Simulation summary

Formula & Space group & System & Method & Remark & Result & observed \\
\hline
SmAsO4 & I41/a & - & DFT (r2SCAN) & - & size of the O NMR quadrupolar coupling C$_{Q}$ 8.38 MHz; highest-frequency O NQR line 2.49 MHz & - \\
SrSiAs$_{2}$ & I$\bar{4}$2d & - & HSE06+D3 & - & calculated smallest valence-to-conduction band separation at the same k-point 1.33 eV; calculated energy gap including spin-orbit interaction 1.26 eV; calculated density 4.62 g/cm³; formation energy with respect to competing phases 19 meV atom⁻¹ & - \\
HgS & P6$_{3}$/m & - & r²SCAN+rVV10 & - & energy above the convex hull 139 meV atom⁻¹; energy of cohesion 2.01 eV atom⁻¹; calculated density 6.29 g/cm³; formation energy with SOC -0.114 eV atom⁻¹ & HgS (cinnabar, P3121): density = 8.1 g/cm³; HgS (phase not stated): cohesive energy = 391 kJ/mol (heats of formation), formation enthalpy = -58.2 kJ/mol (298 K) \\
Ba$_{2}$Mn$_{3}$Sb$_{2}$O$_{2}$ & I4/mmm & - & DFT (r2SCAN) & - & atomic volume 22 Å³/atom & - \\
ScGaGe & Cmcm & - & DFT (PBEsol) & - & bulk modulus K 88 GPa & - \\
Sb$_{2}$SeS$_{2}$ & Pnma & (100) facet, outermost layer S, subsurface SbS & r²SCAN+rVV10 & - & direction-averaged surface stress (tensile positive) 0.2 N/m & - \\
Na2BaMg(PO4)2 & P-3 & - & DFT (r2SCAN) & - & mean phonon frequency ⟨ω⟩ for Na atoms 176 1/cm; mean phonon frequency ⟨ω⟩ for Ba atoms 102 1/cm; mean phonon frequency ⟨ω⟩ for Mg atoms 324 1/cm; mean phonon frequency ⟨ω⟩ for P atoms 648 1/cm; mean phonon frequency ⟨ω⟩ for O atoms 489 1/cm & - \\
ScTaP$_{2}$ & R3m & - & DFT (r2SCAN) & - & Sc 3d projected DOS at the Fermi level (states/eV per Sc atom) 0.067; Ta 5d projected DOS at the Fermi level (states/eV per Ta atom) 0.044; P 3p projected DOS at the Fermi level (states/eV per P atom) 0.004 & - \\
AgAuSn8 & C222 & +2% biaxial strain in the (100) plane, other dimensions held & PET-OMat-S (machine-learned potential) & - & ΔE vs. the undeformed cell 6.726 meV atom⁻¹; average in-plane stress (tensile positive) 1.892 GPa & - \\
Ba2Mg12Al5 & R-3m & - & DFT (r2SCAN) & - & ħω_p 3.35 eV; √⟨v_F²⟩ 5.86 ×10⁵ m/s; product of resistivity and mean free path 27.4 ×10⁻¹⁶ Ω m²; lowest plasma frequency ω$_{p}$ 3.26 eV; ω$_{p}$,max 3.40 eV; electrical resistivity times electron mean free path (ρ·λ) for transport along the best axis 27.2 ×10⁻¹⁶ Ω m² & - \\
RbKPdAs & Ama2 & - & r²SCAN+rVV10 & - & Rb 4p orbital occupancy per atom 6.0; centroid of the occupied Rb 4p PDOS (E$_{F}$ = 0) -12.13 eV; K 3p orbital occupancy per atom 6.0; centroid of the occupied K 3p PDOS (E$_{F}$ = 0) -14.99 eV; Pd 4d orbital occupancy per atom 9.4; centroid of the occupied Pd 4d PDOS (E$_{F}$ = 0) -2.32 eV & - \\
Co$_{2}$Pt$_{2}$Ni$_{3}$ & C2/m & (100) facet, 12.0 Å thick layer & hybrid DFT (HSE06) & - & calculated band gap 0.0 eV & - \\
NaCaHgSb & F$\bar{4}$3m & - & PBEsol+D3 & - & conduction-band effective mass 0.16 m0 & - \\
Ca$_{2}$TaPt$_{3}$Ge$_{4}$ & P$\bar{4}$m2 & - & DFT (r2SCAN) & metallic, and in good metals electrons carry most of the heat & bulk-to-shear modulus ratio 3.89; v$_{l}$ 4.04 km/s; v$_{t}$ 1.77 km/s; average elastic wave velocity v$_{m}$ 2.00 km/s; Debye temperature (Θ$_{D}$) 223 K; minimum lattice contribution to the thermal conductivity 0.59 W/mK & - \\
Sr$_{2}$TaIr$_{4}$Ge$_{3}$ & P$\bar{4}$m2 & - & DFT (r2SCAN) & - & ρλ along the worst axis 140 ×10⁻¹⁶ Ω m² & - \\
film of tetragonal tin (100) on hexagonal Zr$_{5}$Al$_{3}$C (10$\bar{1}$0) & - & - & r²SCAN+rVV10 & - & work of separation (WoS) 2.13 J m-2; closest atomic contact across the interface 2.66 Å; contact potential difference Φ(Sn) − Φ(Zr$_{5}$Al$_{3}$C) -0.465 eV & - \\
Li2MoO3(TeO3) & P21/c & - & hybrid DFT (HSE06) & - & a-axis length 5.368 Å; cell parameter along the b axis 13.175 Å; lattice constant c 8.433 Å; β angle 124.58 degrees & - \\
CaTlH & P4/nmm & - & DFT (r2SCAN) & - & ħω_p 4.55 eV; √⟨v_F²⟩ 7.98 ×10⁵ m/s; product of resistivity and mean free path 20.6 ×10⁻¹⁶ Ω m²; lowest plasma frequency ω$_{p}$ 3.12 eV; ω$_{p}$,max 5.11 eV; electrical resistivity times electron mean free path (ρ·λ) for transport along the best axis 16.8 ×10⁻¹⁶ Ω m² & - \\
ZrNb2C3 & P-3m1 & - & DFT (r2SCAN) & - & calculated density 7.34 g/cm³; formation energy with respect to competing phases 5 meV atom⁻¹; energy of cohesion 7.66 eV atom⁻¹; Fermi-level density of states 0.28 per eV per atom & - \\
K$_{2}$GeAs$_{2}$ & Ibam & for T = 300 K & r²SCAN+rVV10 & - & grain-interior phonon thermal conductivity parallel to a at 100 nm grain size 0.83 W/mK; lattice thermal conductivity along the b axis within a single 100 nm grain 0.66 W/mK; c-axis lattice thermal conductivity of a single 100 nm grain 2.0 W/mK & - \\
CsCl-type IrGa & - & - & PBEsol+SOC & - & maximum phonon energy 31 meV & - \\
ErBi2O4I & P4/mmm & - & DFT (r2SCAN) & - & wavenumber of the highest-lying longitudinal polar phonon 526 1/cm & - \\
ordered Ta$_{1.5}$Nb$_{0.5}$Mo & P4/mmm & - & DFT (PBEsol) & - & lowest zone-centre optic mode frequency (negative when imaginary) 60.13 1/cm; 300 K lattice-scattering resistivity in the basal plane 10.08 uOhm cm; c-axis ρ$_{e}$-ph at 300 K 15.47 uOhm cm; dimensionless electron–phonon coupling λ$_{el}$-ph 0.618; mean free path l$_{e}$ of conduction electrons at 300 K 6.396 nm & - \\
YAuOTe & P4/nmm & - & DFT (r2SCAN) & - & electron DOS effective mass 1.5 m0; N$_{C}$ (300 K) 4.7e+19 cm^-3; energy offset of the second conduction band from the first 0.00 eV; effective mass of a hole (m*$_{h}$) 0.48 m0; hole DOS mass m$_{dh}$ 2.9 m0; hole effective density of states (Nv) at 300 K 1.2e+20 cm^-3 & - \\
VWB4 & Pmmm & -2% uniaxial strain along [100] & hybrid DFT (HSE06) & - & atomic volume 8 Å³/atom & - \\
FePd$_{4}$Cu$_{3}$ & P4/mmm & - & DFT (r2SCAN) & - & heat of formation -0.2 eV atom⁻¹ & - \\
Cs$_{3}$Hf$_{3}$Ge$_{3}$TaO$_{16}$ & R3m & (11$\bar{2}$0) facet & DFT (r2SCAN) & - & surface energy per unit area 1.1 J m-2 & - \\
Ti(CO$_{3}$)$_{2}$ & P2$_{1}$/c & (010) facet, outermost layer O, subsurface Ti and, on the other side, outermost layer 2 O, subsurface C & DFT (r2SCAN) & - & γ$_{avg}$ 0.78 J m-2; occupied surface-state energy relative to the VBM 0.61 eV; isotropic part of the mean tensile surface stress -0.6 N/m & - \\
Ba$_{6}$Mg$_{5}$Zn & Cmmm & - & DFT (r2SCAN) & - & Bader partial charge averaged over Ba sites 0.92 e; Bader partial charge averaged over Mg sites -0.86 e; Bader partial charge averaged over Zn sites -1.21 e & - \\
ordered Hf$_{0.5}$Zr$_{0.25}$Ti$_{0.25}$Se$_{2}$ & P3m1 & point defect V$_{\mathrm{Se}}^{×}$ (site 4 of 8), supercell of 36 atoms & r²SCAN+rVV10 & - & calculated gap between the highest occupied and lowest unoccupied levels 0.000 eV & - \\
CdS & P6$_{3}$mc & point defect Cd$_{\mathrm{S}}$, 2b site (1/3, 2/3, 0.29) & r²SCAN+rVV10 with HSE06 band edges & further charges may be stable & (2+/0) CTL above the VBM 1.66 eV; (2+/0) CTL below the CBM 0.51 eV & - \\
Ti$_{2}$Ru$_{3}$Ge & Cmmm & Mössbauer hyperfine parameters of 99Ru & DFT (r2SCAN) & - & mean IS (vs. metallic Ru) -0.25 mm/s & - \\